Simulation summary

* C24H28LiN8PrS4 (space group #82): r2SCAN+rVV10 electrons per atom (filled shells, H 1s) 0.6, band centre from the valence band top (filled shells, H 1s) -5.47 eV, electrons per atom (filled shells, S 3p) 4.4, band centre from the valence band top (filled shells, S 3p) -1.36 eV
* Ba3Sc4O9 (space group R-3), +3% biaxial strain in the (11-20) plane: DFT-PBEsol (remark: without LO-TO splitting) highest zone-center phonon 676 cm⁻¹